Calculated properties

rhombohedral Sc2Se3 (R-3m), ultrathin sheet, 1L by r2SCAN+D3(BJ) → surface ionization potential (IP) 6.66 eV
cubic TlLa3O6(111) slab (Ia-3) by r2SCAN meta-GGA → surface ionization potential (IP) 5.06 eV
cubic CuFe3O6(100) slab (Ia-3) by r2SCAN+U → surface ionization potential (IP) 6.63 eV
rhombohedral InIrSe3(0001) slab (R-3), terminated by In over 3 Se, from the bulk band edges by HSE06 hybrid DFT → surface ionization potential (IP) 4.83 eV
tetragonal NbVO5(101) slab (P4/nmm), terminated by O over O and O, from the bulk band edges by HSE06 hybrid DFT → surface ionization potential (IP) 9.50 eV
monoclinic Zn4(P2S6)3(001) slab (C2/m), terminated by 3 S over 2 S, from the bulk band edges by HSE06 hybrid DFT → surface ionization potential (IP) 6.71 eV
orthorhombic La4O4Se3(010) slab (Amm2), terminated by Se (out of La4O4Se3) over La4O4Se (out of La4O4Se3) and La4O4Se3, from the bulk band edges by r2SCAN meta-GGA → surface ionization potential (IP) 5.06 eV
rhombohedral Cd4ZnS4Se(11-20) slab (R3m), 8.2 Å slab by sX-LDA → surface ionization potential (IP) 6.65 eV
orthorhombic Sr5In2P6(010) slab (Pbam), terminated by a half layer of Sr over Sr and P, from the bulk band edges by r2SCAN+rVV10 → surface ionization potential (IP) 2.54 eV
orthorhombic TlAgS(101) slab (Pnma), terminated by Ag over Tl2S, from the bulk band edges by r2SCAN meta-GGA → surface ionization potential (IP) 4.26 eV
triclinic C5H10N7NaO2(010) slab (P-1), terminated by H (out of CH) over CN, H, a half layer of N, C, CH, H, N, H, C, C (out of CH) and H, from the bulk band edges by r2SCAN+rVV10 → surface ionization potential (IP) 6.68 eV
monoclinic KPrSiS4(001) slab (P21), terminated by K over S, from the bulk band edges by HSE06 hybrid DFT (remark: 4f levels left out) → surface ionization potential (IP) 4.98 eV
SnP4O12 (Pbcn), (010) surface, ending in SnP2O4 over 2 O, from the bulk band edges by r2SCAN meta-GGA → surface ionization potential (IP) 8.75 eV
monoclinic Cu2ScO4(11-1) slab (C2/c), terminated by O over ScO, from the bulk band edges by r2SCAN meta-GGA → surface ionization potential (IP) 5.52 eV
triclinic ZnInAlTe3Se(001) slab (P1), terminated by a half layer of In over 2 Te, from the bulk band edges by r2SCAN+rVV10 → surface ionization potential (IP) 5.13 eV
double perovskite NaPr2IrO6(001) slab, terminated by PrO over PrO, from the bulk band edges by r2SCAN meta-GGA (remark: 4f levels left out) → surface ionization potential (IP) 3.20 eV